CoO₃Rb₂ in Cmce, no. 64 was studied in r2SCAN+U and HSE06, where its high-frequency dielectric constant equals 3.51, its ionic dielectric constant equals 4.45, its optical refractive index equals 1.87, its optical birefringence equals 0.182, its sub-bandgap reflectance equals 0.092 and its high-frequency polarizability α∞ equals 12.4 Å³ per formula unit.

BaMoO₆Sb in P312, no. 149 was studied in hybrid DFT (HSE06), where its high-frequency dielectric constant equals 3.78, its optical refractive index equals 1.95, its optical birefringence equals 0.292, its sub-bandgap reflectance equals 0.103 and its high-frequency polarizability α∞ equals 16.2 Å³ per formula unit.

Zr3Ni3Sb4 in I-43d was studied in hybrid DFT (HSE06), where its high-frequency dielectric constant equals 28.0, its optical refractive index equals 5.29, its optical birefringence equals 0.000, its sub-bandgap reflectance equals 0.465 and its high-frequency polarizability α∞ equals 40.4 Å³ per formula unit.

GeO₃Sn in R3̄, no. 148 was studied in DFT (r2SCAN), where its high-frequency dielectric constant equals 3.88, its ionic dielectric constant equals 12.5, its optical refractive index equals 1.97, its optical birefringence equals 0.011, its sub-bandgap reflectance equals 0.107 and its high-frequency polarizability α∞ equals 9.76 Å³ per formula unit.